First-principles data

Compound, Symmetry, Case, Functional, Remark, Result, lab value
Al6Cu2CoPt, "P3m1, No. 156", -, LAK, -, density of states within about 0.2 eV of the Fermi level 0.218 states/eV per atom, -
BiFeCa2O6, "C2/m, No. 12", -, DFT-r2SCAN, not the ground state, net moment 0.5 μB/atom, -
6H-SiC, P63mc, -, DFT-r2SCAN, -, band gap's slope at 300 K -0.20 meV/K; band gap's zero point shift -207 meV; band gap's shift at 300 K -235 meV; band gap's change from 0 to 300 K -28 meV; mean electronic permittivity 6.60, "electronic permittivity 6.7 (6H, 300 K)"
ReS2O9Cl, P-1, -, r2SCAN+rVV10, -, distance to the next valence band 0.00 eV, -
Al7BN8, Cm, "Hf on Al's site, site 4b at 0.34 0.24 0.17", r2SCAN with HSE06 band edges, -, transition level above valence band (+1/0) 3.86 eV; transition level below conduction band (+1/0) 1.22 eV; transition level above valence band (0/-1) 4.28 eV; transition level below conduction band (0/-1) 0.81 eV, -
AlIrLa, "Pbcm, No. 57", -, DFT-r2SCAN, -, field gradient Vzz (La) -9.91 ×10²¹ V/m²; field gradient's asymmetry (La) 0.76; quadrupole coupling size (La) 49.3 MHz; highest NQR line (La) 9.92 MHz; field gradient Vzz (Al) -2.43 ×10²¹ V/m²; field gradient's asymmetry (Al) 0.07, -
zircon-type VScO4, -, +1% isotropic strain within the (001) plane, PET-OMAD-S+D3(BJ) (machine-learned potential), -, "energy relative to the unstrained cell 1.957 meV/atom; mean in-plane stress, positive in tension 2.689 GPa", -
Sr3BaNa8, "P3m1, No. 156", -, DFT-r2SCAN, -, interband ε2 (3 eV) 1.2; interband ε2 (5 eV) 0.59, -
TlPbDyBr6, P-31c, -, r2SCAN+rVV10, -, hole mass (in the ab plane) 0.95 m_e; hole mass (along c) 1.6 m_e, -
Zn2Mg2Se3Te, "Cm, No. 8", "(0 1 0) face, t_film = 10.4 Å", DFT (LDA), -, surface electron affinity 4.0 eV, -
Ga4ZnRh3Ca2, "P-4m2, No. 115", -, DFT-r2SCAN, -, mean Bader charge (Ca) 1.42 e; mean Bader charge (Rh) -1.10 e; mean Bader charge (Zn) -0.01 e; mean Bader charge (Ga) 0.12 e, -
ZnAuBa3, "P2_1/m, No. 11", -, DFT-r2SCAN, -, energy above hull 21 meV/atom; cohesive energy 2.59 eV/atom; density 5.30 g/cm³; formation energy with spin-orbit coupling -0.391 eV/atom, -
amorphous Si54Al25B14Ti7 oxide, -, -, DFT-r2SCAN, a learned potential made the glass, static dielectric constant 5.006, -
Zr3MnSi2, Pnma, -, DFT-r2SCAN, -, plasma frequency 1.76 eV; rms Fermi velocity 1.97 ×10⁵ m/s; resistivity times mean free path 34.0 ×10⁻¹⁶ Ω m²; lowest plasma frequency 1.68 eV; highest plasma frequency 1.86 eV; resistivity times mean free path along best axis 32.4 ×10⁻¹⁶ Ω m², -
Li2AgPuCl8, P-1, -, r2SCAN+rVV10 shifted to the HSE06 gap, -, refractive index at long wavelengths 2.20; electronic permittivity 4.85; refractive index at 589 nm 2.20; birefringence at long wavelengths 0.738; birefringence at 589 nm 0.457; onset of direct absorption at 1 per μm 1.58 eV, -
α-quartz SiO2, "P3_221, No. 154", complex formed by C at the Si position and C at the Si position, PBE0, C_Si–C_Si(0) may not be converged, transition level above valence band (+1/0) 2.91 eV, -
KNaTe, Pnma, "Sr on K's site, in the growth that favours it most", r2SCAN+rVV10 with HSE06 band edges, further charges may be stable, formation energy with Fermi level at valence band top (charge +1) -1.92 eV; formation energy with Fermi level at valence band top (charge 0) 0.92 eV, -
ThSi2-type YSi2, -, -, DFT-r2SCAN, -, lowest optical phonon at the zone centre (negative if imaginary) 109.1 cm⁻¹, -
SnAs, P63/mmc, -, DFT-PBEsol, -, density 6.780 g/cm³; mean distance to the nearest neighbour 2.877 Å; lattice constant a 3.959 Å; lattice constant c 6.989 Å; mean distance from the Sn site to its 6 nearest neighbours 2.877 Å, -
Cs(NH3)NH2, Pnma, "N vacancy, site 4c at 0.49 0.25 0.74, in equilibrium with the phases into which the crystal would decompose", r2SCAN with HSE06 band edges, further charges may be stable, formation energy with Fermi level at valence band top (charge +1) -1.86 eV; formation energy with Fermi level at valence band top (charge 0) 1.95 eV, -
Ca2Bi2O5, P21/c, -, DFT-r2SCAN, -, energy above hull 51 meV/atom; cohesive energy 4.67 eV/atom; density 6.77 g/cm³; formation energy with spin-orbit coupling -2.038 eV/atom, Ca2Bi2O5 (P-1): density 6.468 g/cm³ (from XRD lattice parameters)
PrMg2 (111) (Fd-3m) on a GdVO4 (110) (I4_1/amd) substrate, -, -, r2SCAN+rVV10, this method failed a lab check: work of separation, work of separation 1.80 J/m², -
Zn2HgMg2Se5, "I-4m2, No. 119", -, "derived from AMSET without the carriers' screening of phonons (r2SCAN's bands fitted to HSE06's, with spin-orbit coupling), and from the phonons' Boltzmann equation (r2SCAN+rVV10)", -, peak figure of merit with holes at 600 K for the lattice scaled from 300 K 0.248, -
Na3LiMo2O8·6H2O, "R3c, No. 161", -, DFT-r2SCAN, -, elastic constant (C11) 53.6 GPa; elastic constant (C12) 20.4 GPa; elastic constant (C13) 19.4 GPa; elastic constant (C33) 56.6 GPa; elastic constant (C44) 14.4 GPa; elastic constant (C14) -2.4 GPa, -